According to r2SCAN meta-GGA, CaInGaF6 (P312) has a bandgap pressure coefficient α_P of -240 meV/GPa, a theoretical band-gap deformation potential dE_g/d ln V of 6.41 eV, a theoretical rate of change of the minimum vertical gap with the natural logarithm of volume of 5.86 eV and a bulk modulus of 26.7 GPa.

According to r2SCAN+U+rVV10, MgMn2Br6 (#12) has a bandgap pressure coefficient α_P of -72.1 meV/GPa, a theoretical band-gap deformation potential dE_g/d ln V of 1.39 eV, a theoretical rate of change of the minimum vertical gap with the natural logarithm of volume of 1.29 eV, a slope of ln(magnetic moment) vs. ln(volume) of 0.01 and a bulk modulus of 19.2 GPa.

At the r2SCAN+U level, ZnNiF6 (#148) shows a bandgap pressure coefficient α_P of 5.2 meV/GPa, a theoretical band-gap deformation potential dE_g/d ln V of -0.23 eV, a theoretical rate of change of the minimum vertical gap with the natural logarithm of volume of -0.23 eV and a bulk modulus of 43.9 GPa.

At the r2SCAN meta-GGA level, Tl4Si5O12 (#15) shows a bandgap pressure coefficient α_P of 7.8 meV/GPa, a theoretical band-gap deformation potential dE_g/d ln V of -0.19 eV, a theoretical rate of change of the minimum vertical gap with the natural logarithm of volume of -0.45 eV and a bulk modulus of 24.0 GPa.

At the r2SCAN meta-GGA level, Gd5Y11O24 (#1) shows a bandgap pressure coefficient α_P of 16.3 meV/GPa, a theoretical band-gap deformation potential dE_g/d ln V of -2.39 eV, a theoretical rate of change of the minimum vertical gap with the natural logarithm of volume of -2.71 eV, a slope of ln(magnetic moment) vs. ln(volume) of 0.02 and a bulk modulus of 146 GPa.

At the r2SCAN+rVV10 level, C3H4CuN3S (P21/c) shows a bandgap pressure coefficient α_P of -9.4 meV/GPa, a theoretical band-gap deformation potential dE_g/d ln V of 0.22 eV, a theoretical rate of change of the minimum vertical gap with the natural logarithm of volume of 0.30 eV and a bulk modulus of 23.5 GPa.

At the r2SCAN meta-GGA level, NaMnP (#129) shows a bandgap pressure coefficient α_P of -43.3 meV/GPa, a theoretical band-gap deformation potential dE_g/d ln V of 1.96 eV, a theoretical rate of change of the minimum vertical gap with the natural logarithm of volume of 1.54 eV, a slope of ln(magnetic moment) vs. ln(volume) of 0.38 and a bulk modulus of 45.3 GPa.

At the r2SCAN meta-GGA level, RbPrNb2O7 (Imma) (remark: 4f levels left out) shows a bandgap pressure coefficient α_P of 15.8 meV/GPa, a theoretical band-gap deformation potential dE_g/d ln V of -1.24 eV, a theoretical rate of change of the minimum vertical gap with the natural logarithm of volume of -1.91 eV and a bulk modulus of 78.4 GPa.